Computed values

ZnSiN2 in No. 166 | PET-MAD-S 1.6 (machine-learned potential) | K_0 249 GPa
Hf6MnP2 in No. 189 | r²SCAN | density of states at the Fermi energy including spin-orbit interaction 0.52 per eV per atom | cohesive energy per atom with spin-orbit coupling (SOC) 5.83 eV/atom
Sr2GeTe2S2 in No. 11 | HSE | calculated band gap 1.07 eV
monolayer PbI2 on Tl(0001) | r²SCAN+rVV10 with HSE06 band edges (remark: this method failed a lab check: a barrier's change between two contacts, against spectra) | hole injection barrier 3.011 eV
NbVFe2 in No. 123, (1 1 0) face, 7.9 Å thin film | PBEsol+DMFT | highest long-lived on-site d-electron moment in the paramagnetic (PM) phase 0.558 μ_B | largest equal-time local magnetic moment of any d shell 1.940 μ_B | ratio of the quasiparticle effective mass to the band mass 1.555
AgPN2 in I-42d | r²SCAN | ordinary index of refraction n_o (E ⊥ c) 2.367 | index of refraction for c-polarized light 2.310
RbTbSe2 in No. 166 | r²SCAN+rVV10 shifted to the HSE06 gap (remark: 4f levels left out) | direct absorption onset at α = 1 μm⁻¹ 3.50 eV | calculated absorption onset relative to the band gap 0.81 eV | direct absorption onset at α = 10 μm⁻¹ 3.57 eV | coefficient of direct absorption for 589 nm light 0.00 per μm | ideal solar cell efficiency for a 0.5 μm thick absorber with direct absorption only 0.9 %
Sr2CmNbO6 in No. 14 | r²SCAN | m*_h,b 5.6 m_e | hole effective mass at 15° from the normal to the bc plane 9.7 m_e | hole eff. mass (15° from c) 47 m_e